DFT results

compound & space group & functional & E_f [eV atom⁻¹] & measured \\
\hline
LiBH₄ & P4₂/nmc, No. 137 & r²SCAN & -0.34 & LiBH4 (Pnma): formation enthalpy -190.5 kJ/mol \\
LaScN₂ & R3̄m, No. 166 & r²SCAN & -1.66 & - \\
Lu₇Ru₂Te₂ & Imm2, No. 44 & r²SCAN & -0.77 & - \\
LiYTi2O6 & R3 & r²SCAN & -3.34 & - \\
Rb₂FeCrBr₆ & P2/m, No. 10 & r²SCAN+U+rVV10 & -1.34 & - \\
HfV₂Ru₅Ge₂ & R3̄m, No. 166 & r²SCAN & -0.49 & - \\
Na3PO2S2 & Cmc21 & r²SCAN+rVV10 & -1.71 & - \\
HfTa₃C₄ & Pm3̄m, No. 221 & PET-OMAD-S (machine-learned potential) & -0.79 & - \\
LaPt₂Cd₂ & I4/mmm, No. 139 & PBEsol & -0.67 & - \\
AlHSe & C2 & r²SCAN+rVV10 & -0.57 & - \\
Y₂WO₆ & P4₂/mnm, No. 136 & PBE & -2.98 & Y2WO6 (P2/c): formation enthalpy -2929 kJ/mol, or -3.373 eV/atom \\
NbNi2Si2 & I4/mmm & r²SCAN & -0.60 & - \\